Computed values

[r2SCAN+rVV10] tetragonal ZnF2 (110) with a cubic LaAlO3 (110) overlayer: work of separation = 1.74 J/m², shortest distance across = 1.85 Å, interface dipole = -0.93 eV
[MACE-MPA-0 (a learned potential that was trained on PBE), at its own relaxed structure and not DFT's] monoclinic TaNi3: formation energy = -0.36 eV per atom
[SevenNet-l3i5 (machine-learned potential)] CsVS2 (C2/c, #15), -1% uniaxial strain along [010]: lowest optical phonon at the zone centre (negative if imaginary) = 33.68 cm⁻¹
[DFT-PBEsol] CsAgPo (P4/nmm) (remark: without LO-TO splitting): highest zone-center phonon = 95 cm⁻¹
[r2SCAN+rVV10] FeTeSe (Pmn21, #31): shear modulus = 89 GPa, Young's modulus = 212 GPa
[DFT-r2SCAN] Zn2GeSiN4 (P21, #4): rms displacement along one axis at 298 K (Zn) = 0.068 Å, rms displacement along one axis at 298 K (Ge) = 0.053 Å, rms displacement along one axis at 298 K (Si) = 0.052 Å, rms displacement along one axis at 298 K (N) = 0.062 Å
[DFT-r2SCAN] BaTiF6 (R-3m, #166): quadrupole coupling size (Ti) = 8.93 MHz, highest NQR line (Ti) = 1.91 MHz, field gradient Vzz (F) = 4.64 ×10²¹ V/m², field gradient's asymmetry (F) = 0.67
[DFT-r2SCAN] Ga3Al2AsP4 (Imm2, #44): formation energy = -0.59 eV per atom
[r2SCAN+U] FeTi4(PO4)6 (P-1, #2): highest phonon frequency = 1287 cm-1, highest longitudinal phonon frequency at gamma = 1282 cm-1, mean phonon frequency = 502 cm-1, Debye temperature of the mean phonon frequency = 963 K, widest phonon gap = 248 cm-1, zero point energy = 93.4 meV/atom
[r2SCAN+SOC] BaSr2Hf2O7 (I4/mmm, #139), mobile electrons: Seebeck coefficient at 900 K (doping 1e+18 per cm³) = -600 μV/K, Seebeck coefficient at 900 K (doping 1e+19 per cm³) = -402 μV/K, Seebeck coefficient at 900 K (doping 1e+20 per cm³) = -211 μV/K, Seebeck coefficient at 900 K (doping 1e+21 per cm³) = -74 μV/K
[r2SCAN+rVV10 with HSE06 band edges] RbAgSe4 (P212121, #19), F substituting for Se, site 4a at 0.19 0.86 0.1, in the growth that favours it most (remark: further charges may be stable): formation energy with Fermi level in mid gap = 1.73 eV
[DFT-r2SCAN] Na3MoO3N (Pmn21, #31): electron density of states mass = 2.7 m_e, effective density of conduction states at 300 K = 1.1e+20 per cm³, distance to the next conduction band = 0.00 eV, hole mass = 9.8 m_e, hole density of states mass = 15 m_e, effective density of valence states at 300 K = 1.5e+21 per cm³
[DFT-r2SCAN] L10 CrPt (P4/mmm, #123): shear modulus = 130 GPa, Young's modulus = 319 GPa
[DFT-r2SCAN] Ba2CaMg3 (P4/mmm, #123): states at the Fermi level per eV per atom of its element (Ba 5d) = 1.08, states at the Fermi level per eV per atom of its element (Ca 3d) = 0.72
[DFT-r2SCAN] AgVAsO6 (C2/c): mean Bader basin volume (Ag) = 15.3 Å³, mean Bader basin volume (V) = 6.2 Å³, mean Bader basin volume (As) = 5.8 Å³, mean Bader basin volume (O) = 12.2 Å³
[r2SCAN+rVV10] La4N2Se3 (Pnma, #62): energy above hull = 0.0 meV/atom, cohesive energy = 6.01 eV/atom, density = 6.04 g/cm³
[DFT-r2SCAN] Ba2Gd(BO3)2Cl (P21/m, #11), at 300 K: lattice thermal conductivity = 1.2 W/(m K), isotopically pure lattice thermal conductivity = 1.2 W/(m K), lattice thermal conductivity in 100 nm grains = 1.0 W/(m K), lattice thermal diffusivity = 0.66 mm²/s, isochoric heat capacity = 1.84 MJ/(m³ K), heat capacity weighted anharmonic linewidth percent of frequency = 4.5
[r2SCAN+rVV10] Sr3Sc2Bi4 (C2/m): bulk modulus = 28 GPa
[r2SCAN+rVV10] orthorhombic Nb2B3 (010) with a rhombohedral Sb (0001) overlayer: work of separation = 2.37 J/m², shortest distance across = 2.69 Å, contact potential = 0.12 eV
[DFT-r2SCAN] LaCu (Cmcm, #63): magnetisation = 0.038 T, spin polarisation at Fermi level = 3 %
[r2SCAN+rVV10] F-43m ScPdSb(110) on I41/amd YPO4(100): work of separation = 1.47 J/m², shortest distance across = 2.09 Å, interface dipole = 0.265 eV
[DFT-r2SCAN] BaIn (Cmmm, #65): states at the Fermi level = 0.60 per eV per atom
[DFT-r2SCAN] LaAl2B28 (P1, #1): elastic constant (C44) = 213 GPa, elastic constant (C55) = 199 GPa, elastic constant (C66) = 213 GPa, elastic constant (C14) = -15.4 GPa, elastic constant (C15) = -19.1 GPa, elastic constant (C16) = 16.9 GPa
[rev-vdW-DF2] PbC2O4 (C2/c), +0.8% biaxial strain in the (010) plane (remark: doubtful): hole mass (harmonic mean over directions) = 1.760 m_e